First-principles data

RbCo2F7 (space group I41/amd, No. 141) by r2SCAN meta-GGA -> maximum on-site magnetic moment 2.97 μB, magnetic polarization J 0.00 T, FM stabilisation energy against the most favourable competing order -39 meV per magnetic atom
KTlSb2Te4 (space group R-3m, No. 166) by r2SCAN meta-GGA -> electronic dielectric constant 17.19